Simulation summary

Q: What does Stillinger-Weber (force field) give for Cd3HgSTe3 in R3m, No. 160?
A: The unit cell volume (hexagonal axes) is 755.3 Å³ and the number of formula units Z is 3.

Task: estimate the r²SCAN result for PbBiO2I in Cmcm, No. 63.
Answer: unit cell volume (20 atoms) 457.2 Å³

Q: What does HSE06 give for BaH2TeO2F4 in Pmn2_1, No. 31?
A: The unit cell volume (20 atoms) is 280.9 Å³.

Q: What does PBEsol give for zinc-blende CdS?
A: The unit cell volume (8 atoms) is 197.6 Å³.

Q: What does PET-OMat-S (machine-learned potential) give for CN in Pnnm, No. 58?
A: The unit cell volume (8 atoms) is 50.25 Å³.

Q: What does r2SCAN+rVV10 give for Ca2CdZnAs2S in R3m, No. 160?
A: The unit cell volume (hexagonal axes, Z = 3) is 473.1 Å³ and the volume per atom is 22.53 Å³.

Q: What does r²SCAN give for Fe2Pt2PdMn2Ni in C2/m, No. 12 (remark: doubtful: it relaxed to a cell whose proportions differ from the given one's by over 8%)?
A: The unit cell volume is 222.8 Å³ and the number of atoms in the cell is 16.

Task: estimate the r²SCAN result for K2AgRhF6 in Cc, No. 9.
Answer: unit cell volume (Z = 4) 631.6 Å³

Task: estimate the vdW-DF-cx result for tetragonal MoGe2.
Answer: unit cell volume (6 atoms) 91.02 Å³

Task: estimate the r²SCAN result for Ra2PdZrO6 in Fm-3m, No. 225.
Answer: unit cell volume (40 atoms) 570.0 Å³

Task: estimate the PBEsol result for Zn4SeTe3 in Amm2, No. 38.
Answer: unit cell volume 423.8 Å³ and number of atoms in the cell 16

Task: estimate the r²SCAN result for Zr4CuAl7 in P2/m, No. 10.
Answer: unit cell volume (Z = 1) 206.8 Å³